Crystal  Symmetry  Functional  Remark  Result
YAl4  Imma  r²SCAN  -  energy above hull 17 meV/atom; cohesive energy 4.06 eV/atom; states at Fermi level 0.26 per eV per atom; unenhanced Sommerfeld coefficient 3.10 mJ/(mol K²); density 3.47 g/cm³
Ni4IrPt5  P4/mmm  r²SCAN  -  energy above hull 45 meV/atom; cohesive energy 5.49 eV/atom; states at Fermi level 1.10 per eV per atom; unenhanced Sommerfeld coefficient 25.8 mJ/(mol K²); density 17.32 g/cm³; formation energy with spin-orbit coupling -0.067 eV/atom
HoAgSn  P63mc  r²SCAN  4f levels left out  energy above hull 0.0 meV/atom; states at Fermi level 0.12 per eV per atom; unenhanced Sommerfeld coefficient 0.87 mJ/(mol K²); density 9.27 g/cm³; formation energy with spin-orbit coupling -0.651 eV/atom
YIrSb  P-62m  r²SCAN  -  energy above hull 46 meV/atom; cohesive energy 5.56 eV/atom; states at Fermi level 0.53 per eV per atom; unenhanced Sommerfeld coefficient 3.72 mJ/(mol K²); density 10.55 g/cm³; formation energy with spin-orbit coupling -0.953 eV/atom